{"formula": "tetragonal Fe3B2", "sg": "P4/mbm, No. 127", "xc": "DFT (r2SCAN)", "total magnetic moment [μB/formula unit]": 7.19}
{"formula": "rhombohedral Sc2CCl2", "sg": "R-3m, No. 166", "xc": "r2SCAN+rVV10", "total magnetic moment [μB per formula unit]": 0.00}
{"formula": "monoclinic Tl2ReBr6", "sg": "C2/m, No. 12", "xc": "r2SCAN+rVV10", "remark": "not the ground state", "net magnetic moment [μB per formula unit]": 3.00}
{"formula": "tetragonal Mn2HgS2Te", "sg": "I-4m2, No. 119", "xc": "DFT (LDA)", "remark": "not the ground state", "net moment per formula unit [μB]": 9.43}
{"formula": "rhombohedral La3O3(OH)Se", "sg": "R-3m, No. 166", "xc": "optB86b-vdW", "magnetic moment [μB per formula unit]": 0.00}
{"formula": "orthorhombic Ag2PdO2", "sg": "Immm, No. 71", "xc": "DFT (r2SCAN)", "total magnetic moment [μB/formula unit]": 0.00}
{"formula": "MoBe4C3", "sg": "P63/mmc", "xc": "DFT (r2SCAN)", "magnetic moment per formula unit [μB]": 0.00}
{"formula": "triclinic TiGe4O10", "sg": "P-1, No. 2", "xc": "DFT (r2SCAN)", "total magnetic moment [μB per formula unit]": 0.00}
{"formula": "hexagonal TaCr2B4P", "sg": "P-6m2, No. 187", "xc": "DFT (r2SCAN)", "total magnetic moment per formula unit [μB]": 0.00}
{"formula": "tetragonal Tl2MnSe4", "sg": "I-4c2, No. 120", "xc": "DFT (r2SCAN)", "magnetic moment [μB/formula unit]": 0.00}
{"formula": "orthorhombic Zr3FeAu", "sg": "Fmmm, No. 69", "xc": "DFT (r2SCAN)", "total spin moment [μB per formula unit]": 0.00}
{"formula": "hexagonal LaNdThAl6", "sg": "P6mm, No. 183", "xc": "DFT (r2SCAN)", "remark": "4f moments left out", "total magnetic moment per formula unit [Bohr magnetons]": 0.00}
{"formula": "monoclinic BiCuO2", "sg": "P21/m, No. 11", "xc": "DFT (r2SCAN)", "total magnetic moment [μB/formula unit]": 0.00}
{"formula": "hexagonal K2S2O6", "sg": "P63mc, No. 186", "xc": "DFT (PBE)", "total spin moment [μB per formula unit]": 0.00}
{"formula": "YMgNi4", "sg": "F-43m", "xc": "DFT (r2SCAN)", "magnetic moment per formula unit [μB]": 0.47}
{"formula": "tetragonal Li3AlP2", "sg": "P-4m2, No. 115", "xc": "r2SCAN+rVV10", "net magnetisation [μB per formula unit]": 0.00}
{"formula": "Y2CuO4", "sg": "Cmce", "xc": "hybrid DFT (HSE06)", "magnetic moment [μB/formula unit]": 0.00}
{"formula": "trigonal AgAlS2", "sg": "P3m1, No. 156", "xc": "DFT (r2SCAN)", "magnetic moment [μB/formula unit]": 0.00}
{"formula": "cubic Eu3Sn", "sg": "Pm-3m, No. 221", "xc": "DFT (r2SCAN)", "net magnetic moment [μB/formula unit]": 21.9}
{"formula": "BaVRuO6", "sg": "P312", "xc": "hybrid DFT (HSE06)", "remark": "not the ground state", "net magnetic moment [μB/formula unit]": 3.00}
{"formula": "hafnon (HfSiO4)", "xc": "PBE0", "total magnetic moment [μB per formula unit]": 0.00}
{"formula": "triclinic NiTa2O6", "sg": "P-1, No. 2", "xc": "DFT (PBE)", "total magnetic moment per formula unit [μB]": 2.00}
{"formula": "tetragonal Mn5FeAu2N2", "sg": "I4/mmm, No. 139", "xc": "v2-sregTM", "remark": "another spin order may be lower", "net moment per formula unit [μB]": 19.89}
{"formula": "hexagonal Sr3ZnAl4", "sg": "P63mc, No. 186", "xc": "DFT (r2SCAN)", "total magnetic moment per formula unit [Bohr magnetons]": 0.00}